First-principles data

Ta2VFe in P4/mmm | r²SCAN | volume 15.0 Å^3/atom
Ni9GaAl2 in P4/mmm, no. 123 | r²SCAN | density of electronic states at εF 0.51 per eV per atom
CoNi5Cu4 in P4/mmm | r²SCAN (remark: doubtful: the average over energy may be far from the value at the Fermi level itself, and can even change the other way) | electronic density of states near the Fermi level (within about 0.2 eV) 0.884 states/eV per atom
TiV2C2 in Immm, no. 71, ion: C, by: vacancy, directions: 1 | r2SCAN (on a learned potential's structures, which DFT didn't relax again where its forces were small, with any size correction from that potential's own relaxations) | diffusion barrier of carbon vacancies along the easiest route 3.33 eV
Ti9InGa2 in P4/mmm, no. 123 | r²SCAN | bulk elastic modulus 111 GPa
AgAl3As2Te2 in P-4m2, no. 115 | r2SCAN+rVV10, without spin-orbit coupling, averaged at 300 K, over all directions | mean hole effective mass mh* 0.71 m0
Ca2Rh in Fm-3m | r²SCAN | optical absorption per unit volume of a small spherical particle in water between 400 and 700 nm 25 μm²/μm³ | optical absorption per unit volume of a small spherical particle in water between 700 and 1350 nm 4.4 μm²/μm³
Mn3Cr2Te8(10-10) surface in P-3m1, no. 164, outermost layer a half layer of Te, subsurface 2 Te and MnCr2 and, on the other side, outermost layer a half layer of Te, subsurface 2 Mn | r2SCAN+rVV10 | γ_avg 0.64 J/m2 | directionally averaged mean tensile surface stress f 0.4 N/m